Computed values

tetragonal FrHF2 (I4/mcm, No. 140); r2SCAN with spin–orbit coupling; valence-band spin splitting 0.00 meV; valence-band spin-splitting coefficient α 0.00 eV Å; spin-splitting energy ΔE (CB) 0.00 meV; coefficient α of the linear-in-k spin splitting in the conduction band 0.00 eV Å
tetragonal Tl2MgSnSe4 (I-42m, No. 121); r2SCAN with spin–orbit coupling; valence-band spin splitting 0.00 meV; spin-splitting energy ΔE (CB) 0.00 meV; coefficient α of the linear-in-k spin splitting in the conduction band 0.16 eV Å
C23H16O (P-1); r2SCAN with spin–orbit coupling; valence-band spin splitting 0.00 meV; valence-band spin-splitting coefficient α 0.00 eV Å; spin-splitting energy ΔE (CB) 0.00 meV; coefficient α of the linear-in-k spin splitting in the conduction band 0.00 eV Å
monoclinic MoSbOF9 (P21/c, No. 14); r2SCAN with spin–orbit coupling; valence-band spin splitting 0.00 meV; valence-band spin-splitting coefficient α 0.00 eV Å; spin-splitting energy ΔE (CB) 0.00 meV; coefficient α of the linear-in-k spin splitting in the conduction band 0.00 eV Å
monoclinic La2S3 (P21/m, No. 11); r2SCAN with spin–orbit coupling; valence-band spin splitting 0.00 meV; valence-band spin-splitting coefficient α 0.00 eV Å; spin-splitting energy ΔE (CB) 0.00 meV; coefficient α of the linear-in-k spin splitting in the conduction band 0.00 eV Å
1:2 ordered perovskite Ba3CaNb2O9; r2SCAN with spin–orbit coupling; valence-band spin splitting 0.00 meV; valence-band spin-splitting coefficient α 0.00 eV Å; spin-splitting energy ΔE (CB) 0.00 meV; coefficient α of the linear-in-k spin splitting in the conduction band 0.00 eV Å
monoclinic V2O3(SO4)2 (P21/c, No. 14); r2SCAN with spin–orbit coupling; valence-band spin splitting 0.00 meV; valence-band spin-splitting coefficient α 0.00 eV Å; spin-splitting energy ΔE (CB) 0.00 meV; coefficient α of the linear-in-k spin splitting in the conduction band 0.00 eV Å
double perovskite Ba2YBiO6 (Fm-3m); r2SCAN with spin–orbit coupling; valence-band spin splitting 0.00 meV; valence-band spin-splitting coefficient α 0.00 eV Å; spin-splitting energy ΔE (CB) 0.00 meV; coefficient α of the linear-in-k spin splitting in the conduction band 0.00 eV Å
monoclinic Tl2Sr3I8 (C2/m, No. 12); r2SCAN with spin–orbit coupling; valence-band spin splitting 0.00 meV; valence-band spin-splitting coefficient α 0.00 eV Å; spin-splitting energy ΔE (CB) 0.00 meV; coefficient α of the linear-in-k spin splitting in the conduction band 0.00 eV Å
orthorhombic RuAsP (Pmn21, No. 31); r2SCAN with spin–orbit coupling; valence-band spin splitting 50 meV; spin-splitting energy ΔE (CB) 37 meV
monoclinic Cs3RbAu2Bi2 (Pm, No. 6); r2SCAN with spin–orbit coupling; valence-band spin splitting 59 meV; spin-splitting energy ΔE (CB) 24 meV; coefficient α of the linear-in-k spin splitting in the conduction band 0.67 eV Å
triclinic As2Te3O11 (P-1, No. 2); r2SCAN with spin–orbit coupling; valence-band spin splitting 0.00 meV; valence-band spin-splitting coefficient α 0.00 eV Å; spin-splitting energy ΔE (CB) 0.00 meV; coefficient α of the linear-in-k spin splitting in the conduction band 0.00 eV Å
K4P2Se6·4H2O (Cmce); r2SCAN with spin–orbit coupling; valence-band spin splitting 0.00 meV; valence-band spin-splitting coefficient α 0.00 eV Å; spin-splitting energy ΔE (CB) 0.00 meV; coefficient α of the linear-in-k spin splitting in the conduction band 0.00 eV Å
hexagonal AgAuAl2O4 (P-6m2, No. 187); r2SCAN with spin–orbit coupling; valence-band spin splitting 0.00 meV; spin-splitting energy ΔE (CB) 0.00 meV
monoclinic Sr2Ti6O11N2 (Cm, No. 8); r2SCAN with spin–orbit coupling; valence-band spin splitting 4 meV; spin-splitting energy ΔE (CB) 0.00 meV
rhombohedral CsBiZn2Br8 (R-3, No. 148); r2SCAN with spin–orbit coupling; valence-band spin splitting 0.00 meV; valence-band spin-splitting coefficient α 0.00 eV Å; spin-splitting energy ΔE (CB) 0.00 meV; coefficient α of the linear-in-k spin splitting in the conduction band 0.00 eV Å
monoclinic RhIrBr6 (C2, No. 5); r2SCAN with spin–orbit coupling; valence-band spin splitting 65 meV; valence-band spin-splitting coefficient α 0.35 eV Å; spin-splitting energy ΔE (CB) 24 meV
hexagonal KCaLaH6 (P-6, No. 174); r2SCAN with spin–orbit coupling; valence-band spin splitting 47 meV; spin-splitting energy ΔE (CB) 25 meV
rhombohedral ZnZrO3 (R-3c, No. 167); r2SCAN with spin–orbit coupling; valence-band spin splitting 0.00 meV; valence-band spin-splitting coefficient α 0.00 eV Å; spin-splitting energy ΔE (CB) 0.00 meV; coefficient α of the linear-in-k spin splitting in the conduction band 0.00 eV Å
Ti3Ni4Bi2Sb2 (I-42m); r2SCAN with spin–orbit coupling; valence-band spin splitting 27 meV; valence-band spin-splitting coefficient α 0.43 eV Å; spin-splitting energy ΔE (CB) 6 meV
orthorhombic RbNbO(SO4)2 (Pnma, No. 62); r2SCAN with spin–orbit coupling; valence-band spin splitting 0.00 meV; valence-band spin-splitting coefficient α 0.00 eV Å; spin-splitting energy ΔE (CB) 0.00 meV; coefficient α of the linear-in-k spin splitting in the conduction band 0.00 eV Å
rhombohedral NaTlAl2Cl8 (R-3, No. 148); r2SCAN with spin–orbit coupling; valence-band spin splitting 0.00 meV; valence-band spin-splitting coefficient α 0.00 eV Å; spin-splitting energy ΔE (CB) 0.00 meV; coefficient α of the linear-in-k spin splitting in the conduction band 0.00 eV Å
tetragonal Ca2Mg2As2O (I4/mmm, No. 139); r2SCAN with spin–orbit coupling; valence-band spin splitting 0.00 meV; valence-band spin-splitting coefficient α 0.00 eV Å; spin-splitting energy ΔE (CB) 0.00 meV; coefficient α of the linear-in-k spin splitting in the conduction band 0.00 eV Å
orthorhombic KCdICl2 (Cmcm, No. 63); r2SCAN with spin–orbit coupling; valence-band spin splitting 0.00 meV; valence-band spin-splitting coefficient α 0.00 eV Å; spin-splitting energy ΔE (CB) 0.00 meV; coefficient α of the linear-in-k spin splitting in the conduction band 0.00 eV Å